DFT results

Compound; Theory; Cell volume (Z = 8) [Å³]; Volume per atom [Å³]
cubic spinel O4SiZn2; rigid-ion Morse (force field); 525.2; 9.379